DFT results

- monoclinic rubidium tantalate (space group C2/m), F incorporated on the O sublattice, crystallographic site 4i, (x, y, z) = (0.33, 0, 0.91): r2SCAN with HSE06 band edges (remark: further charges may be stable) donor level (+1/0) above Ev 4.38 eV, donor ionization energy (+1/0) 0.76 eV
- ZnInGaO4 (space group R3m), P on In's site: hybrid DFT (HSE06) (remark: further charges may be stable) double donor level (+2/+1) above Ev 2.92 eV, double donor level (+2/+1) below Ec 0.11 eV, donor level (+1/0) above Ev 3.00 eV, donor ionization energy (+1/0) 0.03 eV
- ilmenite-type zinc metatitanate, native Zn interstitial: r2SCAN with HSE06 band edges (remark: further charges may be stable) transition level (+2/0) above Ev 3.89 eV, transition level (+2/0) below Ec 0.88 eV
- triclinic B12I12Na2 (space group P-1), B monovacancy, crystallographic site 2i, (x, y, z) = (0.31, 0.52, 0.04): r2SCAN+rVV10 with HSE06 band edges donor level (+1/0) above Ev 0.60 eV, donor ionization energy (+1/0) 2.11 eV, acceptor ionization energy (0/−1) 1.34 eV, acceptor level (0/−1) below Ec 1.36 eV
- monoclinic calcium metavanadate (space group C2/m), H interstitial: r2SCAN with HSE06 band edges donor level (+1/0) above Ev 2.97 eV, donor ionization energy (+1/0) 1.54 eV
- monoclinic hafnium oxide, Mg interstitial: hybrid DFT (HSE06) (remark: further charges may be stable) double donor level (+2/+1) above Ev 5.12 eV, double donor level (+2/+1) below Ec 0.60 eV, donor level (+1/0) above Ev 5.14 eV, donor ionization energy (+1/0) 0.58 eV
- tetragonal Bi2BrNdO4 (space group P4/mmm), Mg incorporated on the Nd sublattice: hybrid DFT (HSE06) (remark: 4f levels left out) double donor level (+2/+1) above Ev 0.56 eV, double donor level (+2/+1) below Ec 1.57 eV, transition level (+1/−1) above Ev 0.71 eV, transition level (+1/−1) below Ec 1.42 eV
- tetragonal DyPS4 (space group I4_1/acd), N incorporated on the S sublattice, Wyckoff position 32g (0.07, 0.0, 0.84): hybrid DFT (HSE06) (remark: 4f levels left out) transition level (+3/+1) above Ev 0.42 eV, transition level (+3/+1) below Ec 2.79 eV, transition level (+1/−1) above Ev 0.73 eV, transition level (+1/−1) below Ec 2.48 eV
- defect chalcopyrite ZnGa2Se4 (space group I-4), interstitial H: hybrid DFT (HSE06) transition level (+1/−1) above Ev 1.99 eV, transition level (+1/−1) below Ec 0.53 eV
- Bi4O4Se3 (space group Amm2), O vacancy, site 2a at 0 0 0.58: r2SCAN with HSE06 band edges (remark: further charges may be stable; By its imaginary polar vibration the perfect crystal would distort at 0 K, and these numbers are for the undistorted form) transition level (+2/0) above Ev 0.49 eV, transition level (+2/0) below Ec 0.74 eV, transition level (0/−2) above Ev 0.78 eV, transition level (0/−2) below Ec 0.45 eV
- olivine-type Mg2Se4Si, Co incorporated on the Mg sublattice, site at 0 0 0, multiplicity 4, Wyckoff letter a: hybrid DFT (HSE06) acceptor ionization energy (0/−1) 2.36 eV, acceptor level (0/−1) below Ec 0.71 eV
- monoclinic BiPSr2Zn (space group P2_1/m), Fe incorporated on the Zn sublattice: r2SCAN+rVV10 with HSE06 band edges acceptor ionization energy (0/−1) 0.65 eV, acceptor level (0/−1) below Ec 0.18 eV
- orthorhombic Ba2CaF6 (space group Immm), F monovacancy, Wyckoff position 4h (0, 0.28, 0.5): hybrid DFT (HSE06) (remark: further charges may be stable) donor level (+1/0) above Ev 7.47 eV, donor ionization energy (+1/0) 1.19 eV, acceptor ionization energy (0/−1) 8.31 eV, acceptor level (0/−1) below Ec 0.34 eV
- monoclinic N3ScW (space group P2_1/m), Nb incorporated on the W sublattice: DD-RSH-CAM transition level (+3/−1) above Ev 0.96 eV, transition level (+3/−1) below Ec 1.94 eV
- alpha-vanadium pentoxide (space group Pmmn), native O interstitial: DD-RSH-CAM (remark: further charges may be stable) transition level (0/−2) above Ev 3.68 eV, transition level (0/−2) below Ec 1.03 eV
- monoclinic In2MoO10Te2 (space group P2_1/c), Pr incorporated on the In sublattice, at (0.03, 0.21, 0.19) on a 4e lattice site: hybrid DFT (HSE06) (remark: 4f levels left out) transition level (+2/0) above Ev 1.32 eV, transition level (+2/0) below Ec 2.60 eV
- amorphous O66.67Si16.67Zr16.67, N incorporated on the O site, site average: DFT (r2SCAN) (remark: the same calculation in HSE06 failed its lab check; a learned potential made the glass) donor level (+1/0) above Ev 1.06 eV, acceptor ionization energy (0/−1) 1.41 eV, transition level (+1/−1) above Ev 1.24 eV
- rhombohedral Al3GaO6 (space group R-3), Mg incorporated on the Al sublattice, on the 6c site with fractional coordinates (0, 0, 0.43): r2SCAN with HSE06 band edges (remark: further charges may be stable) acceptor ionization energy (0/−1) 1.52 eV, acceptor level (0/−1) below Ec 5.36 eV
- tetragonal magnesium tin nitride (space group I-42d), C incorporated on the N sublattice: r2SCAN with HSE06 band edges donor level (+1/0) above Ev 0.60 eV, donor ionization energy (+1/0) 1.58 eV, acceptor ionization energy (0/−1) 1.77 eV, acceptor level (0/−1) below Ec 0.40 eV
- InAsS3 (space group Cmc21), Mg on In's site: DD-RSH-CAM acceptor ionization energy (0/−1) 0.01 eV, acceptor level (0/−1) below Ec 1.54 eV
- tetragonal GaNbO6Sr2 (space group I4/m), Fe incorporated on the Nb sublattice: hybrid DFT (HSE06) (remark: further charges may be stable) triple acceptor level (−2/−3) above Ev 4.27 eV, triple acceptor level (−2/−3) below Ec 0.69 eV
- HfZrO4 (space group Cmmm), Cu on Hf's site: r2SCAN with HSE06 band edges double acceptor level (−1/−2) above Ev 1.83 eV, double acceptor level (−1/−2) below Ec 3.46 eV, triple acceptor level (−2/−3) above Ev 3.48 eV, triple acceptor level (−2/−3) below Ec 1.81 eV
- luzonite-type Ga3InP4, P-on-In antisite defect: DD-RSH-CAM double donor level (+2/+1) above Ev 1.30 eV, double donor level (+2/+1) below Ec 0.85 eV, donor level (+1/0) above Ev 1.32 eV, donor ionization energy (+1/0) 0.83 eV, acceptor ionization energy (0/−1) 2.07 eV, acceptor level (0/−1) below Ec 0.08 eV
- Cu2WO4 (space group P-1), N on O's site, site 2i at 0.13 0.66 0.6: r2SCAN with HSE06 band edges (remark: further charges may be stable) acceptor ionization energy (0/−1) 0.52 eV, acceptor level (0/−1) below Ec 1.82 eV